Computed values

Q: What does GGA-PBEsol give for Pt$_{2}$Zn$_{2}$Si (P-3m1)?
A: The B$_{0}$ is 168 GPa.

Task: estimate the r²SCAN+U result for Na2Fe(SO4)2·4H2O (P21/c).
Answer: B$_{0}$ 37 GPa

Q: What does r²SCAN give for Ca$_{2}$Ir$_{3}$ZnGa$_{4}$ (P-4m2)?
A: The B$_{0}$ is 113 GPa.

Task: estimate the r²SCAN result for BaAgAl$_{3}$ (I4mm).
Answer: B$_{0}$ 57 GPa

Task: estimate the GGA-PBEsol result for MnPbF6 (P-1) (on the lattice of MnSnF6).
Answer: B$_{0}$ 8 GPa

Q: What does r²SCAN+rVV10 give for Li$_{2}$MgSe$_{2}$ (R3m)?
A: The B$_{0}$ is 36 GPa.

Q: What does rigid-ion Morse (force field) give for Ba4Si3GeO12 (P1)?
A: The B$_{0}$ is 38 GPa.

Task: estimate the r²SCAN+rVV10 result for La$_{4}$InTe$_{2}$Se (P2/m).
Answer: B$_{0}$ 57 GPa

Task: estimate the r²SCAN+rVV10 result for InBi$_{2}$ (C2/m).
Answer: B$_{0}$ 42 GPa

Q: What does r²SCAN give for Li$_{2}$CN$_{2}$ (I4/mmm)?
A: The B$_{0}$ is 53 GPa.

Task: estimate the GGA-PBEsol result for Ta4HfW5 (P4/mmm).
Answer: B$_{0}$ 243 GPa

Q: What does r²SCAN give for V$_{9}$S$_{8}$ (P1)?
A: The B$_{0}$ is 65 GPa.

Q: What does r²SCAN give for AgIn$_{3}$Sn$_{2}$S$_{8}$ (R3m)?
A: The B$_{0}$ is 56 GPa.

Q: What does r²SCAN give for Zn$_{3}$BeSe$_{4}$ (P-43m)?
A: The B$_{0}$ is 68 GPa.

Q: What does r²SCAN+U give for SnVO2 (C2/m)?
A: The B$_{0}$ is 137 GPa.

Q: What does PET-OMat-S (machine-learned potential) give for W$_{9}$Cu (Cmmm)?
A: The B$_{0}$ is 268 GPa.